Simulation summary

ZrCu (P4/nmm, no. 129)
functional: r²SCAN, quasi-harmonic to first order, at constant pressure, with the electrons' part, if any
heat capacity at constant pressure at 300 K by r2SCAN: 49.2 J/(mol K)

CuPd3O6 (R3)
functional: DFT (r2SCAN)
energy above hull: 109 meV/atom
cohesive energy: 3.79 eV/atom
states at Fermi level: 0.37 per eV per atom
unenhanced Sommerfeld coefficient: 8.8 mJ/(mol K²)
density: 7.33 g/cm³

SrSb2O4 (C2/m)
functional: r²SCAN+rVV10
isochoric heat capacity (50 K): 35.0 J/(mol K)
isochoric heat capacity (100 K): 75.6 J/(mol K)
isochoric heat capacity (200 K): 121.1 J/(mol K)
isochoric heat capacity (298 K): 142.8 J/(mol K)
isochoric heat capacity (600 K): 164.5 J/(mol K)
isochoric heat capacity (1000 K): 170.8 J/(mol K)

Au3Ga2Sn (Pmma)
functional: DFT (r2SCAN)
energy above hull: 77 meV/atom
cohesive energy: 3.31 eV/atom
states at Fermi level: 0.31 per eV per atom
unenhanced Sommerfeld coefficient: 4.38 mJ/(mol K²)
density: 11.48 g/cm³
formation energy with spin-orbit coupling: -0.121 eV/atom

Ti<sub>2</sub>NbIn (Cmcm, no. 63)
functional: DFT (r2SCAN)
energy above hull: 0.0 meV/atom
cohesive energy: 4.75 eV/atom
states at Fermi level: 0.97 per eV per atom
unenhanced Sommerfeld coefficient: 9.12 mJ/(mol K²)
density: 6.96 g/cm³

Li<sub>2</sub>MnF<sub>6</sub> (P-3m1, no. 164)
functional: r²SCAN+U
vibrational entropy (50 K): 8.1 J/(mol K)
vibrational entropy (100 K): 36.9 J/(mol K)
vibrational entropy (200 K): 109.8 J/(mol K)
vibrational entropy (298 K): 174.6 J/(mol K)
vibrational entropy (600 K): 311.4 J/(mol K)
vibrational entropy (1000 K): 422.1 J/(mol K)

MnNiZn (Imm2, no. 44)
functional: DFT (r2SCAN)
energy above hull: 16 meV/atom
cohesive energy: 3.34 eV/atom
states at Fermi level: 0.33 per eV per atom
unenhanced Sommerfeld coefficient: 2.31 mJ/(mol K²)
density: 7.82 g/cm³

Ga-jadeite (NaGaSi<sub>2</sub>O<sub>6</sub>)
functional: DFT (r2SCAN)
isochoric heat capacity (50 K): 15 J/(mol K)
isochoric heat capacity (100 K): 58 J/(mol K)
isochoric heat capacity (200 K): 125 J/(mol K)
isochoric heat capacity (298 K): 165 J/(mol K)
isochoric heat capacity (600 K): 218 J/(mol K)
isochoric heat capacity (1000 K): 237 J/(mol K)

Y3Cu5 (Cmcm)
functional: r²SCAN, harmonic, at constant volume
harmonic heat capacity at 298 K by r2SCAN: 192.0 J/(mol K)

TiFeGe (Pnma)
functional: DFT (r2SCAN)
energy above hull: 0.0 meV/atom
cohesive energy: 4.92 eV/atom
states at Fermi level: 0.25 per eV per atom
unenhanced Sommerfeld coefficient: 1.77 mJ/(mol K²)
density: 6.83 g/cm³

amorphous Ti37Hf32Al31 oxide
functional: r²SCAN+rVV10
remark: a learned potential made the glass
vibrational entropy at 300 K: 2.03 k_B per atom
zero-point energy: 77.2 meV/atom

LaNi<sub>2</sub>Si (P6<sub>3</sub>/mmc, no. 194)
functional: DFT (r2SCAN)
energy above hull: 12 meV/atom
cohesive energy: 5.13 eV/atom
states at Fermi level: 0.58 per eV per atom
unenhanced Sommerfeld coefficient: 5.48 mJ/(mol K²)
density: 6.76 g/cm³